Calculated properties

compound  symmetry  case  method  remark  result  experiment
Zr2CuSb3  P-4m2, #115  -  r2SCAN  -  magnetic moment 0.00 μB/atom  -
Mg2Ni2Ge3  C2/m, #12  -  r2SCAN  -  mean Bader basin volume (Mg) 6.3 Å³; mean Bader basin volume (Ni) 17.1 Å³; mean Bader basin volume (Ge) 20.3 Å³  -
CuInTeS  Cc, #9  -  r2SCAN  -  Frohlich coupling (hole) 0.47; Frohlich coupling (electron) 0.14  -
CoPdNi4  Cmmm  +2.25% biaxial strain in the (001) plane  PET-OMat-S (machine-learned potential)  without LO-TO splitting  highest zone-center phonon 255 cm-1  -
Mg2Ir  I4/mmm, #139  start: r²SCAN  G0W0 from r²SCAN  -  lifetime of electrons at 2 eV by G0W0 6.5 fs; inelastic mean free path of electrons at 2 eV by G0W0 5.6 nm; lifetime of holes at 2 eV by G0W0 5.4 fs; inelastic mean free path of holes at 2 eV by G0W0 1.4 nm; inelastic mean free path of electrons at 5 eV by G0W0 1.9 nm  -
Al8P5Sb3  Amm2, #38  P_i× center, periodic cell with 32 atoms  PBEsol  -  calculated gap between filled and empty levels 0.000 eV  -
1T-titanium(IV) telluride  -  -  LAK  -  lattice constant a 3.864 Å; lattice constant c 7.128 Å  a = 3.79, c = 6.45 Å (CdI2 type)
Fm-3m TiC(100) on Cmcm TlI(010)  -  -  r²SCAN+rVV10  -  shortest distance across 3.15 Å; interface dipole 0.26 eV  -